First-principles data

Ti3GaC2 (space group P63/mmc), at 600 K by r2SCAN meta-GGA (remark: metallic, and in good metals electrons carry most of the heat; by r2SCAN, their part is 38 W/(m K) at 300 K; the lattice part leaves out scattering by electrons, so may be too high) -> lattice thermal conductivity 8.0 W/(m K), isotopically pure lattice thermal conductivity 8.2 W/(m K), lattice thermal conductivity in 100 nm grains 5.9 W/(m K), lattice thermal diffusivity 2.6 mm²/s, isochoric heat capacity 3.06 MJ/(m³ K), heat capacity weighted anharmonic linewidth percent of frequency 1.9
MgGa₂GeN₄ (space group No. 121), T/K = 600 by r2SCAN meta-GGA -> cubic forces at classical thermal displacements percent of harmonic 20, four phonon percent of heat carrying phonons scattering 6, tunnelling percent of conductivity 1
nordenskiöldine (CaSn(BO₃)₂) by r2SCAN meta-GGA -> lattice thermal conductivity in its best direction at 300 K by the Boltzmann equation in r2SCAN 12.91 W/(m K)
Ti2RuNiSb2 (space group I-42d), (110) surface, 6.3 Å film by HSE06 hybrid DFT -> surface ionization energy 4.4 eV